Simulation summary

Compound	Symmetry	Method	Result
Cr2MgSe4	Fd-3m	MACE-MPA-0 (machine-learned potential)	unit cell volume (Z = 8) 1253 Å³; volume per atom 22.38 Å³
TiZrBa2O6	Fm-3m	WC	volume of the conventional unit cell (40 atoms) 543.7 Å³
Pr3Ni	Pnma	r2SCAN meta-GGA	unit-cell volume 473.6 Å³; number of atoms in the cell 16
Fe6Mg7LiTe14	P-3	r2SCAN meta-GGA	cell volume 686.6 Å³; number of formula units Z 1
FeReP	Pnma	r2SCAN meta-GGA	cell volume 139.4 Å³; number of atoms in the cell 12; volume per atom 11.62 Å³
TaBiPb2O6	Amm2	DFT (PBEsol)	cell volume (Z = 2) 332.8 Å³
GaSc3N4	I4/mmm	DFT (PBE)	unit cell volume 178.3 Å³; number of formula units Z 2
CaTe2O5	P21/c	PBE0	unit cell volume 559.0 Å³; number of formula units Z 4
Co5Nb2ScB2	Cmmm	DFT (PBE)	unit cell volume (Z = 4) 468.8 Å³
HfZrTi2Si3Ge	Pm	WC	unit cell volume 129.9 Å³; number of atoms in the cell 8; volume per atom 16.23 Å³
SrBa2P2O6	C2/m	r2SCAN meta-GGA	unit cell volume 347.2 Å³; number of formula units Z 2
Al	Fm-3m	DFT (PBE)	cell volume V 65.80 Å³; number of atoms in the cell 4
Ti4Ag3Hg	I4/mmm	HSE06 hybrid DFT	cell volume V (Z = 2) 276.6 Å³
CaMgGe2P4	I-4	r2SCAN meta-GGA	unit cell volume 365.8 Å³; number of formula units Z 2
WSSe	P-6m2	r2SCAN+rVV10	unit cell volume 115.9 Å³; number of formula units Z 2
Ba2WS5	I4mm	r2SCAN meta-GGA	cell volume V (16 atoms) 442.9 Å³
NbSi2P4	R3m	r2SCAN+D4	unit cell volume (hexagonal axes, Z = 3) 405.9 Å³; volume per atom 19.33 Å³
Zn3Mg2S2Te3	R3m	PET-MAD-S 1.6 (machine-learned potential)	unit cell volume (hexagonal axes) 792.4 Å³; number of atoms in the cell 30
CrInFe2S6	C2/c	r2SCAN meta-GGA	volume of the conventional unit cell (40 atoms) 793.6 Å³
TiBaO3	C2/c	r2SCAN meta-GGA	cell volume (Z = 8) 713.4 Å³
HfBa2S4	I4/mmm	SevenNet-0+D3(BJ) (machine-learned potential)	unit cell volume (Z = 2) 381.4 Å³
Re2As3P5	P1	r2SCAN meta-GGA	volume of the unit cell (10 atoms) 172.6 Å³
Hg6Cs2S7	P42nm	LAK	unit cell volume (Z = 2) 888.6 Å³
InNi3N	Cmcm	r2SCAN meta-GGA	unit cell volume (20 atoms) 241.8 Å³
WV2	I4/mmm	DFT (PBEsol)	cell volume V (6 atoms) 82.79 Å³
Sn2Ge5Si	R3m	DFT (PBEsol)	unit cell volume (hexagonal axes) 605.9 Å³; number of formula units Z 3; volume per atom 25.25 Å³
NiZrH	Cmcm	r2SCAN meta-GGA	unit cell volume (Z = 4) 137.3 Å³; volume per atom 11.44 Å³
Ir2SrSi2	I4/mmm	PET-OMAD-S (machine-learned potential)	unit cell volume 174.8 Å³; number of atoms in the cell 10
SnNiO3	R-3	r2SCAN+rVV10	unit cell volume (hexagonal axes, Z = 6) 329.7 Å³
Sn5In2V3	Fmm2	r2SCAN meta-GGA	unit cell volume 1830 Å³; number of formula units Z 8; volume per atom 22.88 Å³
Be2HgCd3Te6	P3m1	r2SCAN+rVV10	unit cell volume (12 atoms) 365.5 Å³
Cu3TaPo4	P3m1	r2SCAN meta-GGA	unit-cell volume (8 atoms) 209.8 Å³